Simulation summary

Task: estimate the MS-PBEl result for hexagonal calcium ruthenium boride CaRu3B2 (P6/mmm, hexagonal).
Answer: unit cell volume 78.96 Å³ and number of formula units Z 1

Task: estimate the HSE06 hybrid DFT result for rhombohedral In2Ga2AsSb3 (R3m, rhombohedral).
Answer: unit cell volume (hexagonal axes) 732.0 Å³, number of formula units Z 3 and volume per atom 30.50 Å³

Task: estimate the r2SCAN meta-GGA result for hcp Cu.
Answer: unit cell volume 22.98 Å³, number of atoms in the cell 2 and volume per atom 11.49 Å³

Task: estimate the DFT-LDA result for tetragonal VPtGeSi (P4mm, tetragonal).
Answer: unit cell volume (4 atoms) 56.36 Å³ and volume per atom 14.09 Å³